First-principles data

We ran PBEsol+DMFT on TaTiCo6 (Pmm2) and found that its electronic heat capacity coefficient γ is 39.360 mJ/(mol K²).
We ran r²SCAN on orthorhombic ordered Ge0.25Si0.75 (Cmcm, orthorhombic) and found that its lowest optical phonon at the zone centre (negative if imaginary) is 79.70 cm⁻¹, its mean linear thermal expansion coefficient at 300 K is 3.492 10⁻⁶/K, its mean Grüneisen parameter at 300 K is 0.579, its heat capacity at constant pressure at 300 K is 20.60 J/(mol K) and its entropy at 298.15 K is 21.58 J/(mol K).
When triclinic NbS2 (P1, triclinic) is calculated with r2SCAN+rVV10, the energy above hull is 32 meV/atom, the cohesive energy is 5.50 eV/atom, the states at Fermi level is 0.49 per eV per atom, the unenhanced Sommerfeld coefficient is 3.51 mJ/(mol K²) and the density is 4.38 g/cm³. In the lab, NbS2 (phase not stated) shows a cohesive energy of 5.68 eV per atom and a Sommerfeld coefficient of 10.71 mJ/(mol K²). In the lab, NbS2 (rhombohedral, R3m) shows a density of 4.4 g/cm³ (298 K).
We ran PBEsol+DMFT on hexagonal Ta2Ti2VN5 (P-6m2, hexagonal) and found that its electronic heat capacity coefficient γ is 16.23 mJ/(mol K²).
When orthorhombic NiPd6Au5 (Immm, orthorhombic) is calculated with r²SCAN, the energy above hull is 34 meV/atom, the cohesive energy is 3.93 eV/atom, the states at Fermi level is 0.50 per eV per atom, the unenhanced Sommerfeld coefficient is 14.3 mJ/(mol K²), the density is 14.8 g/cm³ and the formation energy with spin-orbit coupling is -0.071 eV/atom.
We ran r²SCAN on eta-Ti3NiAl2N and found that its vibrational entropy (50 K) is 3.5 J/(mol K), its vibrational entropy (100 K) is 25.2 J/(mol K), its vibrational entropy (200 K) is 87.5 J/(mol K), its vibrational entropy (298 K) is 140.0 J/(mol K), its vibrational entropy (600 K) is 250.6 J/(mol K) and its vibrational entropy (1000 K) is 336.7 J/(mol K).
We ran r²SCAN on orthorhombic MgPdIn4 (Cmcm, orthorhombic) and found that its energy above hull is 34 meV/atom, its cohesive energy is 2.84 eV/atom, its states at Fermi level is 0.25 per eV per atom, its unenhanced Sommerfeld coefficient is 3.60 mJ/(mol K²) and its density is 7.18 g/cm³.
We ran r²SCAN on orthorhombic CaCuAg2Al2 (Cmmm, orthorhombic) and found that its energy above hull is 39 meV/atom, its cohesive energy is 3.42 eV/atom, its states at Fermi level is 0.32 per eV per atom, its unenhanced Sommerfeld coefficient is 4.50 mJ/(mol K²) and its density is 5.61 g/cm³.